Calculated properties

* Mn₂FeAlO₆ (space group P1): r2SCAN+U convex hull distance ΔE_hull 50 meV atom⁻¹, ρ 4.88 g/cm^3
* CuGaCrO₄ (space group C222₁): r2SCAN+U convex hull distance ΔE_hull 13 meV atom⁻¹, ρ 5.79 g/cm^3
* AlOBr (space group Pca2₁): r2SCAN+rVV10 convex hull distance ΔE_hull 30 meV atom⁻¹, E_coh 5.09 eV atom⁻¹, ρ 3.42 g/cm^3
* LiMgF3 (space group R3c): r2SCAN meta-GGA convex hull distance ΔE_hull 13 meV atom⁻¹, E_coh 4.74 eV atom⁻¹, ρ 2.97 g/cm^3
* Ba2LaRh (space group R3m): r2SCAN meta-GGA convex hull distance ΔE_hull 94 meV atom⁻¹, E_coh 3.67 eV atom⁻¹, ρ 4.85 g/cm^3
* ScGa(BO₃)₂ (space group R-3): r2SCAN meta-GGA convex hull distance ΔE_hull 0.0 meV atom⁻¹, E_coh 6.44 eV atom⁻¹, ρ 4.16 g/cm^3
* BaRu(BO3)2 (space group R-3): r2SCAN meta-GGA convex hull distance ΔE_hull 71 meV atom⁻¹, E_coh 6.09 eV atom⁻¹, ρ 4.77 g/cm^3
* BiPd₂F₁₁ (space group I4/mcm): r2SCAN meta-GGA convex hull distance ΔE_hull 10 meV atom⁻¹, E_coh 3.15 eV atom⁻¹, ρ 5.30 g/cm^3, formation energy per atom including spin-orbit coupling -1.668 eV atom⁻¹
* CsRbFeCl₄ (space group P-1): r2SCAN+U+rVV10 convex hull distance ΔE_hull 31 meV atom⁻¹, ρ 3.19 g/cm^3
* Rb2CaPaTe4 (space group P2/m): r2SCAN+rVV10 convex hull distance ΔE_hull 0.0 meV atom⁻¹, E_coh 4.03 eV atom⁻¹, ρ 5.17 g/cm^3, formation energy per atom including spin-orbit coupling -1.426 eV atom⁻¹
* KNaPdH₄ (space group I-4m2): r2SCAN meta-GGA convex hull distance ΔE_hull 29 meV atom⁻¹, E_coh 2.50 eV atom⁻¹, ρ 2.55 g/cm^3
* Tl₄TeBrF (space group P2₁/m): r2SCAN+rVV10 convex hull distance ΔE_hull 44 meV atom⁻¹, E_coh 2.96 eV atom⁻¹, ρ 8.05 g/cm^3, formation energy per atom including spin-orbit coupling -0.843 eV atom⁻¹
* Na₃LaTi₂Nb₂O₁₂ (space group C2): r2SCAN meta-GGA convex hull distance ΔE_hull 16 meV atom⁻¹, E_coh 6.20 eV atom⁻¹, ρ 4.76 g/cm^3
* Rb₂RaTa₂O₇ (space group I4/mmm): r2SCAN meta-GGA convex hull distance ΔE_hull 0.0 meV atom⁻¹, E_coh 6.15 eV atom⁻¹, ρ 7.71 g/cm^3, formation energy per atom including spin-orbit coupling -2.913 eV atom⁻¹
* LiCu₂BP₂O₈(OH)₂ (space group C2/c): r2SCAN meta-GGA convex hull distance ΔE_hull 8 meV atom⁻¹, E_coh 4.96 eV atom⁻¹, ρ 3.52 g/cm^3 [experiment: LiCu2BP2O8(OH)2 (monoclinic): density 3.528 g/cm³ (single crystal, X-ray density)]
* Rb₂TcCl₅F (space group I4mm): r2SCAN+rVV10 convex hull distance ΔE_hull 26 meV atom⁻¹, E_coh 3.67 eV atom⁻¹, ρ 3.33 g/cm^3